At the PET-OMAD-S (machine-learned potential) level, Ga3PAs2 [Pmn21] shows a cell volume (Z = 2) of 261.5 Å³ and a volume per atom of 21.79 Å³.
At the DFT-r2SCAN level, tetragonal Mo2 Ti1 V5 [I4/mmm, tetragonal] shows a volume of the conventional unit cell of 227.3 Å³ and a number of atoms in the cell of 16.